{"formula": "Y3H2S3", "sg": "I4/mmm, #139", "xc": "r²SCAN+rVV10", "volume of the conventional unit cell [Å³]": 283.5, "number of formula units Z": 2}
{"formula": "TaLiO3", "sg": "R-3c, #167", "xc": "DFT-PBE", "cell volume (hexagonal axes, 30 atoms) [Å³]": 325.0}
{"formula": "Ta2ZnYbKN5", "sg": "Cc, #9", "xc": "DFT-HSE06", "unit-cell volume [Å³]": 629.6, "number of atoms in the cell": 40}
{"formula": "Pd2RuMg", "sg": "P4/mmm, #123", "xc": "DFT-PBEsol", "unit-cell volume (4 atoms) [Å³]": 58.35}